Simulation summary

Task: estimate the HSE06 result for RbTl2ErBr6 [R3, No. 146] (remark: 4f levels left out).
Answer: theoretical E_g 4.83 eV

Q: What does r2SCAN+rVV10 give for CrHfSe4 [C2/m, No. 12]?
A: The ΔE_f is -1.05 eV/atom.